{"formula": "triclinic SScSe", "sg": "P-1", "case": "at T = 600 K", "xc": "r2SCAN meta-GGA", "single-grain lattice thermal conductivity κl (a axis, 100 nm grain) [W/(m·K)]": 1.3, "single-grain lattice thermal conductivity κl (b axis, 100 nm grain) [W/(m·K)]": 1.4, "lattice thermal conductivity κL of an individual 100 nm crystallite along the c axis [W/(m·K)]": 1.1}
{"formula": "tetragonal FeIrZr4", "sg": "I422", "xc": "r2SCAN meta-GGA", "shear elastic modulus [GPa]": 34.6, "Young's modulus [GPa]": 95.2, "lateral contraction ratio ν": 0.37, "D_calc [g/cc]": 8.56, "bulk modulus of elasticity [GPa]": 126, "universal anisotropic index": 1.1}
{"formula": "trigonal Bi3STe2", "sg": "P-3m1", "xc": "HSE06 hybrid DFT", "calculated bandgap energy [eV]": 0.00}
{"formula": "rhombohedral Ag3BO3", "sg": "R-3c", "case": "Ge_B center", "xc": "r²SCAN with HSE06 band edges", "zero-phonon energy for electron capture at a centre of charge +1 [eV]": 1.16, "structural relaxation energy after a defect of charge +1 captures an electron [eV]": 0.40, "mean energy of the phonons coupled to electron capture by a center of charge +1 [meV]": 50, "lower bound on the electron–phonon coupling strength (Huang–Rhys S) for electron capture at defect charge +1": 7.9, "classical nonradiative multiphonon (NMP) barrier for electron capture in charge state +1 [eV]": 0.37, "Eem (radiative e⁻ capture, initial charge +1) [eV]": 0.76}
{"formula": "triclinic Ag4Se2Te", "sg": "P1", "xc": "r2SCAN meta-GGA", "stiffness coefficient c11 [GPa]": 64.3, "stiffness coefficient c12 [GPa]": 35.5, "stiffness coefficient c13 [GPa]": 36.7, "stiffness coefficient c22 [GPa]": 41.4, "stiffness coefficient c23 [GPa]": 32.4, "stiffness coefficient c33 [GPa]": 64.0}
{"formula": "orthorhombic Sc3Zr2", "sg": "Cmcm", "xc": "r²SCAN+rVV10", "formation energy per atom [eV/atom]": 0.02}
{"formula": "amorphous SiB0.484C0.129 (2.505 g/cm3)", "xc": "r²SCAN+rVV10", "remark": "a learned potential made the glass", "Cahill-Pohl lower limit to the thermal conductivity at 300 K [W/(m·K)]": 1.3, "Cahill–Pohl κ_min in the high-temperature limit [W/(m·K)]": 1.8, "P-wave velocity VP [km s⁻¹]": 8.64, "transverse sound speed cT [km s⁻¹]": 5.05}
{"formula": "TaCoRh", "sg": "P63/mmc", "xc": "r²SCAN + SOC", "tantalum orbital moment m_orb for S ∥ c [μB]": -0.017, "cobalt orbital moment m_orb for S ∥ c [μB]": 0.008, "orbital magnetic moment of tantalum with spins along the a axis [μB]": -0.011, "orbital magnetic moment of cobalt with spins along the a axis [μB]": 0.061}
{"formula": "orthorhombic AgTi", "sg": "Pmma", "xc": "r2SCAN meta-GGA", "remark": "without LO-TO splitting", "highest-frequency Γ mode without LO–TO splitting [cm⁻¹]": 220}
{"formula": "Pd(111) on ScPO4(100) (zircon structure)", "xc": "r²SCAN+rVV10", "remark": "this method failed a lab check: a work of adhesion's change between two substrates", "separation work [J m-2]": 0.78, "min(W_sep, 2γ_metal) [J m-2]": 0.78, "Young contact angle θY [°]": 126}
{"formula": "monoclinic AgAs2", "sg": "P2_1/c", "xc": "r2SCAN meta-GGA", "D_calc [g/cc]": 6.24, "E_coh [eV/atom]": 2.83}
{"formula": "tetragonal CGe3Pb4", "sg": "P-4m2", "case": "(001) in-plane biaxial strain of +3%, no out-of-plane cell relaxation", "xc": "MACE-MPA-0 (machine-learned potential)", "lowest optical-branch frequency at the BZ center (negative for an imaginary mode) [cm⁻¹]": 31.52}
{"formula": "SrMg(110) on CaMg2Sb2(0001)", "xc": "r²SCAN+rVV10", "remark": "this method failed a lab check: work of separation", "ideal work of separation (W_sep) [J m-2]": 0.89}
{"formula": "monoclinic AsCa2Rh2", "sg": "C2/c", "xc": "r2SCAN meta-GGA", "mean net atomic charge of Ca from Bader analysis [e]": 1.35, "mean net atomic charge of Rh from Bader analysis [e]": -1.06, "mean net atomic charge of As from Bader analysis [e]": -0.58}
{"formula": "monoclinic Bi2O5Ru", "sg": "P2_1/c", "xc": "r2SCAN meta-GGA", "shear elastic modulus [GPa]": 32, "Young's modulus [GPa]": 83}
{"formula": "orthorhombic B2Mo2Os", "sg": "Pnnm", "xc": "r2SCAN meta-GGA", "remark": "metallic, and in good metals electrons carry most of the heat", "K/G": 2.00, "longitudinal sound velocity [km s⁻¹]": 6.83, "transverse acoustic velocity [km s⁻¹]": 3.74, "vm [km s⁻¹]": 4.17, "Debye temperature [K]": 557, "κ_min [W/(m·K)]": 1.6}